r²SCAN run on tetragonal tungsten silicide, isolated Pt impurity (remark: it replaces W) finished: solution enthalpy at the solid solubility limit = 2.55 eV, volume change = 2.7 Å³ per solute atom
HSE06 run on (110)-oriented AuPS4 surface (P-1), terminated by S over S and S, from the bulk band edges finished: surface electron affinity (EA) = 4.56 eV
r²SCAN run on AuPd (I41/amd) finished: occupied Au d-band center = -3.92 eV
r²SCAN+U run on FeZnCuLaO6 (Pc) finished: E_above_hull = 155 meV atom⁻¹, density = 6.26 g/cm3
r²SCAN run on Ba2Bi2Si4O13 (C2/c), at 600 K finished: 50% thermal conductivity accumulation frequency at 100 nm grain size = 44 cm-1, 90% thermal conductivity accumulation frequency at 100 nm grain size = 422 cm-1
r²SCAN+rVV10 and r²SCAN run on KF·4H2O (P21/c) finished: Fröhlich coupling constant α for electrons = 4.49, electron-polaron binding energy Eb = 204 meV, m*_pol (electron) = 1.7 m_0, effective LO phonon energy ħω_LO = 43 meV
r²SCAN run on Ga2Ca5N4 (Cmce) (remark: without LO-TO splitting) finished: highest Γ-point phonon frequency = 570 cm-1
r²SCAN+U run on Mg5NiO6 (C2/m) finished: shear modulus μ = 131 GPa, Young's modulus of elasticity = 314 GPa, Poisson ratio = 0.20, density = 4.13 g/cm3, modulus of hydrostatic compression = 174 GPa, universal anisotropy = 0.07
r²SCAN+rVV10 with HSE06 band edges run on film of P63/mmc WS2(0001) on I4/mmm Sr3Ti2O7(001), coincidence cell 2 finished: valence band discontinuity ΔEv (positive if higher in the film) = -0.0898 eV, conduction band discontinuity ΔEc (positive if higher in the film) = -2.04 eV
OFR2 run on HfZr3C4 (Pm-3m), on the lattice of HfNb3C4 finished: near-Fermi-level density of states (DOS, window half-width ≈ 0.2 eV) = 0.129 states/eV per atom
r²SCAN shifted to the HSE06 gap run on PdAg2F5 (C2/c) finished: direct optical absorption onset E_onset at 1 μm⁻¹ = 2.92 eV, calculated optical absorption onset relative to Eg = 0.19 eV, direct optical absorption onset E_onset at 10 μm⁻¹ = 2.97 eV, α_direct at λ = 589 nm = 0.00 per μm, ideal solar cell efficiency for a 0.5 μm thick absorber with direct absorption only = 5.9 %
r²SCAN run on Ca2ScGaO (P4/mmm) finished: Fermi-level DOS projected onto Ca 3d orbitals (per eV per Ca atom) = 0.13, Fermi-level DOS projected onto Sc 3d orbitals (per eV per Sc atom) = 0.34, Fermi-level DOS projected onto Ga 4s orbitals (per eV per Ga atom) = 0.003, Fermi-level DOS projected onto Ga 4p orbitals (per eV per Ga atom) = 0.11, Fermi-level DOS projected onto O 2p orbitals (per eV per O atom) = 0.001
PBEsol run on BaSbBiO6 (P312) finished: min. optical phonon freq. at Γ (imag. as negative) = 87.42 cm-1, ⟨ε∞⟩ = 4.000, long-wavelength index of refraction (isotropic average) = 2.000, optical anisotropy Δn (ne − no) = -0.262
r²SCAN+rVV10 run on BiY4Te2Se (P2/m) finished: single-crystal elastic constant C46 = 26.0 GPa
r²SCAN run on SnIr5Sc2 (Pbam) finished: colour parameter L* = 80, a* value = -2, CIELAB b* = -3, colour coordinate C* (CIELAB) = 3
r²SCAN+rVV10 run on Tl3USb3S8 (R-3m) finished: enthalpy of formation = -0.64 eV per atom